A substitutional C dopant adjacent to a substitutional In dopant (CGe–InGe) in diamond-cubic Ge was studied in DFT (r2SCAN), where its lowest energy found relative to the nearest pair (charge -1, 4.01 Å apart) equals 0.52 eV, its lowest energy found relative to the nearest pair (charge -1, 4.71 Å apart) equals 0.67 eV and its lowest energy found relative to the nearest pair (charge -1, 5.68 Å apart) equals 0.61 eV.

Within hybrid DFT (HSE06), HfTiZr4Sn4 (P4/m) (on the lattice of HfTiZr4Ga4) is found to have a calculated band gap of 0.00 eV.

A vacancy on the Ti sublattice (VTi) in SnTiO4 (Cm, no. 8) (Wyckoff position 2a (0, 0, 0)) was studied in r²SCAN with HSE06 band edges, where its unpaired electrons (charge +1) equals 1, its unpaired electrons (charge 0) equals 2, its unpaired electrons (charge -1) equals 1, its unpaired electrons (charge -2) equals 0.00 and its unpaired electrons (charge -3) equals 1.

MnPr2BaS5 (I4/mcm, no. 140) was studied in DFT (r2SCAN), where its highest mode slope equals 7.6 cm-1/GPa, its highest mode Gruneisen parameter equals 1.22, its least Gruneisen parameter of modes from 50 cm-1 equals 0.48 and its bulk modulus equals 62 GPa.

Within DFT (r2SCAN), Ca4CN4 (Pnma, no. 62) is found to have an elastic constant (C44) of 26.1 GPa, an elastic constant (C55) of 35.8 GPa and an elastic constant (C66) of 23.9 GPa.

Within hybrid DFT (HSE06), AlIn2N3 (P3m1, no. 156) (ε_[0001] = -0.5%, uniaxial) is found to have a calculated band gap of 1.40 eV.

Within DFT (r2SCAN), ZrHf3Sc2 (C2/c, no. 15) is found to have a plasma frequency of 2.53 eV, a rms Fermi velocity of 2.11 ×10⁵ m/s, a resistivity times mean free path of 18.3 ×10⁻¹⁶ Ω m², a lowest plasma frequency of 2.32 eV, a highest plasma frequency of 2.71 eV and a resistivity times mean free path along best axis of 17.0 ×10⁻¹⁶ Ω m².

amorphous Hf59Ti41 oxide was studied in r²SCAN+rVV10 (remark: a learned potential made the glass), where its density equals 7.322 g/cm³, its Young's modulus equals 141.090 GPa, its mean coordination of the cations equals 6.128, its mean bond length equals 2.041 Å and its formation energy equals -3.552 eV/atom.

Within r²SCAN+SOC, electrons as charge carriers in α-AlAsO4 is found to have a highest power factor over relaxation time (300 K) of 2.9 ×10¹⁰ W/(m K² s), a highest power factor over relaxation time (600 K) of 8.1 ×10¹⁰ W/(m K² s) and a highest power factor over relaxation time (900 K) of 14 ×10¹⁰ W/(m K² s).

A neutral vacancy on the In sublattice (VIn) in Zr4InN3 (P63/mmc, no. 194) (In-rich growth conditions) was studied in DFT (r2SCAN), where its formation energy equals 2.66 eV.

Within DFT (r2SCAN), NiPSe (P21/c, no. 14) is found to have a nearest neighbours (Ni–P) of 2.27 Å and a nearest neighbours (P–Se) of 2.33 Å.

A (100)-oriented surface of C15 Co2Hf (Fd-3m, no. 227) (2 Co termination above Hf) was studied in DFT (r2SCAN), where its work function equals 4.20 eV.

Within r²SCAN+SOC, TaMnTe4 (C2/m, no. 12) is found to have an orbital moments (spins along b, Ta) of -0.042 μB.

TlPbInBr6 (P-31c) was studied in r²SCAN+rVV10 shifted to the HSE06 gap, where its refractive index at 589 nm (across c) equals 2.15 and its refractive index at 589 nm (along c) equals 2.10.

MoN2 (P63/mmc, no. 194) was studied in DFT (r2SCAN), where its density equals 7.27 g/cm³ and its cohesive energy equals 5.48 eV/atom.

MnTiAs2 (P-3m1, no. 164) was studied in DFT (r2SCAN), where its interband ε2 (3 eV) equals 13 and its interband ε2 (5 eV) equals 9.6.